DFT results

1. CrSnO₂ in P6₃/mmc, Al_Cr, 1 in 8: DFT-LDA electronic DOS in a window of about ±0.4 eV centered on the Fermi energy 0.208 states/eV per atom, spin polarisation in the vicinity of the Fermi level 44.21 %, total spin magnetic moment of the cell 20.51 Bohr magnetons, maximum local spin moment 3.042 Bohr magnetons
2. PdPt₂Cu in Imma: DFT (r2SCAN) Drude plasma frequency 6.66 eV, square root of the mean-square Fermi velocity 5.35 ×10⁵ m/s, interconnect figure of merit ρλ 6.51 ×10⁻¹⁶ Ω m², minimum plasma frequency 6.20 eV, Drude plasma energy (maximum over directions) 7.22 eV, electrical resistivity times electron mean free path (ρ·λ) for transport along the best axis 5.80 ×10⁻¹⁶ Ω m²
3. Tl₂MnInO₆ in P1: DFT (r2SCAN) volume scaling exponent of the magnetic moment 0.40, bulk modulus (K) 130 GPa
4. HfNi₂Ir in P4/mmm: DFT (r2SCAN) ΔHf -0.6 eV per atom
5. Ti2S3 in R-3, (0001) surface, ending in Ti over 3 S: DFT (r2SCAN) vacuum work function 2.5 eV
6. NaInSn₂F₈ in P2/m: r²SCAN+SOC VB spin splitting 0.00 meV, valence-band spin-splitting coefficient α 0.00 eV Å, conduction-band spin splitting 0.00 meV, conduction band spin splitting parameter αc 0.00 eV Å
7. BiScTe3 in R3m, Bi vacancy, in the growth that favours it most: r²SCAN+rVV10 with HSE06 band edges E_form (EF at midgap) -0.70 eV
8. monoclinic TaSe₃(101̄)/rhombohedral GeTe(112̄0) junction: r²SCAN+rVV10 shortest nearest-neighbour distance across the interface 3.03 Å, potential step due to the interface dipole 0.41 eV